Computed values

With r2SCAN meta-GGA, we obtain for the (100) surface of CeIr3B (Pm-3m) a r2SCAN E_ads(N₂, molecular) of -1.30 eV.